formula  space group  functional  result
Sn2Ba5  No. 15  r²SCAN  elastic constant (C11) 34.1 GPa; elastic constant (C12) 12.4 GPa; elastic constant (C13) 5.1 GPa; elastic constant (C22) 27.1 GPa; elastic constant (C23) 11.0 GPa; elastic constant (C33) 8.8 GPa
HfZrGe2  Pmc21  r²SCAN  elastic constant (C44) 76.9 GPa; elastic constant (C55) 129 GPa; elastic constant (C66) 46.1 GPa
Ca2GeO4  Fddd  r²SCAN  elastic constant (C44) 21.3 GPa; elastic constant (C55) 47.5 GPa; elastic constant (C66) 41.6 GPa
ScP3O9  No. 9  r²SCAN  elastic constant (C44) 39.7 GPa; elastic constant (C55) 38.3 GPa; elastic constant (C66) 52.2 GPa; elastic constant (C15) -16.5 GPa; elastic constant (C25) -4.4 GPa; elastic constant (C35) -3.5 GPa
BiGd3O7  No. 2  r²SCAN  elastic constant (C45) 5.4 GPa; elastic constant (C46) -0.8 GPa; elastic constant (C56) 3.2 GPa
CdC2H3PO3·H2O  Pmn21  r2SCAN+rVV10  elastic constant (C11) 62.3 GPa; elastic constant (C12) 3.0 GPa; elastic constant (C13) 14.4 GPa; elastic constant (C22) 24.9 GPa; elastic constant (C23) 6.5 GPa; elastic constant (C33) 73.7 GPa
WOCl4  No. 79  r2SCAN+rVV10  elastic constant (C11) 18.4 GPa; elastic constant (C12) 9.9 GPa; elastic constant (C13) 8.2 GPa; elastic constant (C33) 76.0 GPa; elastic constant (C44) 11.1 GPa; elastic constant (C66) 14.4 GPa
BiTeSe  No. 12  r2SCAN+rVV10  elastic constant (C44) 26.3 GPa; elastic constant (C55) 7.9 GPa; elastic constant (C66) 7.2 GPa; elastic constant (C15) -7.2 GPa; elastic constant (C25) 5.9 GPa; elastic constant (C35) 3.7 GPa
La2PdZn  P21/m  r²SCAN  elastic constant (C46) -1.4 GPa
Bi3Ca2Ba2  No. 12  r2SCAN+rVV10  elastic constant (C44) 21.2 GPa; elastic constant (C55) 15.2 GPa; elastic constant (C66) 18.0 GPa; elastic constant (C15) -9.9 GPa; elastic constant (C25) 2.8 GPa; elastic constant (C35) -2.1 GPa
FeN2Se2  No. 12  r2SCAN+rVV10  elastic constant (C11) 52.9 GPa; elastic constant (C12) 20.7 GPa; elastic constant (C13) 5.8 GPa; elastic constant (C22) 68.4 GPa; elastic constant (C23) 4.2 GPa; elastic constant (C33) 16.3 GPa
PtRuScY  No. 99  r²SCAN  elastic constant (C11) 236 GPa; elastic constant (C12) 82.1 GPa; elastic constant (C13) 90.2 GPa; elastic constant (C33) 229 GPa; elastic constant (C44) 49.9 GPa; elastic constant (C66) 55.8 GPa
AlCuTe2  No. 6  r2SCAN+rVV10 and r2SCAN  elastic constant (C46) -1.4 GPa
CaTl2O4  No. 63  r²SCAN  elastic constant (C44) 47.2 GPa; elastic constant (C55) 30.9 GPa; elastic constant (C66) 49.5 GPa
Mg7Ba2F18  No. 2  r²SCAN  elastic constant (C44) 46.3 GPa; elastic constant (C55) 42.8 GPa; elastic constant (C66) 45.5 GPa; elastic constant (C14) 2.0 GPa; elastic constant (C15) -10.9 GPa; elastic constant (C16) 0.4 GPa
Al4Pd2CaBa  No. 38  r²SCAN  elastic constant (C11) 114 GPa; elastic constant (C12) 50.5 GPa; elastic constant (C13) 32.4 GPa; elastic constant (C22) 132 GPa; elastic constant (C23) 26.9 GPa; elastic constant (C33) 62.7 GPa
Zr2IrP  P21/m  r²SCAN  elastic constant (C11) 298 GPa; elastic constant (C12) 141 GPa; elastic constant (C13) 114 GPa; elastic constant (C22) 234 GPa; elastic constant (C23) 123 GPa; elastic constant (C33) 227 GPa
Ag2CuSc8  No. 12  r²SCAN  elastic constant (C11) 119 GPa; elastic constant (C12) 41.5 GPa; elastic constant (C13) 50.3 GPa; elastic constant (C22) 128 GPa; elastic constant (C23) 47.4 GPa; elastic constant (C33) 116 GPa
Ba2Cu(BO3)2  C2/m  r²SCAN  elastic constant (C11) 70.4 GPa; elastic constant (C12) 56.3 GPa; elastic constant (C13) 41.8 GPa; elastic constant (C22) 278 GPa; elastic constant (C23) 63.9 GPa; elastic constant (C33) 131 GPa
ZnCu2CaSi  No. 44  r²SCAN  elastic constant (C11) 146 GPa; elastic constant (C12) 25.0 GPa; elastic constant (C13) 78.9 GPa; elastic constant (C22) 154 GPa; elastic constant (C23) 69.5 GPa; elastic constant (C33) 118 GPa
Zn2Rh4VGe  No. 123  r²SCAN  elastic constant (C11) 323 GPa; elastic constant (C12) 131 GPa; elastic constant (C13) 180 GPa; elastic constant (C33) 281 GPa; elastic constant (C44) 94.8 GPa; elastic constant (C66) 59.2 GPa
SrCo(PO4)2  P-1  r2SCAN+U  elastic constant (C45) 6.4 GPa; elastic constant (C46) 2.1 GPa; elastic constant (C56) 2.3 GPa
Mn3NiY4O12  No. 2  r2SCAN+U  elastic constant (C11) 284 GPa; elastic constant (C12) 131 GPa; elastic constant (C13) 131 GPa; elastic constant (C22) 269 GPa; elastic constant (C23) 156 GPa; elastic constant (C33) 272 GPa
orthorhombic WMgPb2O6  -  r²SCAN  elastic constant (C11) 171 GPa; elastic constant (C12) 84.0 GPa; elastic constant (C13) 30.9 GPa; elastic constant (C22) 202 GPa; elastic constant (C23) 73.9 GPa; elastic constant (C33) 161 GPa
C12H12BN8Tl  No. 2  r2SCAN+rVV10  elastic constant (C24) -1.1 GPa; elastic constant (C25) -1.8 GPa; elastic constant (C26) -0.1 GPa; elastic constant (C34) -1.1 GPa; elastic constant (C35) 3.6 GPa; elastic constant (C36) -2.3 GPa
Rh7Ca4Sb6  No. 229  r²SCAN  elastic constant (C11) 184 GPa; elastic constant (C12) 70.2 GPa; elastic constant (C44) 70.6 GPa
Pd3Mg2  No. 12  r²SCAN  elastic constant (C46) 4.2 GPa
La3Se2S  No. 139  r2SCAN+rVV10  elastic constant (C11) 126 GPa; elastic constant (C12) 88.8 GPa; elastic constant (C13) 22.4 GPa; elastic constant (C33) 193 GPa; elastic constant (C44) 18.9 GPa; elastic constant (C66) 86.1 GPa